Simulation summary

Compound & Space group & Functional & Result \\
\hline
YSrNaH$_6$ & P3, trigonal & r2SCAN meta-GGA & volume of the unit cell (9 atoms) 112.6 Å³ \\
AlB7N8 & Imm2 & PBE+D3(BJ) & unit cell volume 303.0 Å³; number of formula units Z 2; volume per atom 9.470 Å³ \\
thorium diarsenide (ThAs$_2$) & P4/nmm, tetragonal & r2SCAN meta-GGA & unit cell volume (6 atoms) 145.4 Å³ \\
Zn$_2$O$_5$S & C2/m, monoclinic & r2SCAN meta-GGA & cell volume V (32 atoms) 397.8 Å³ \\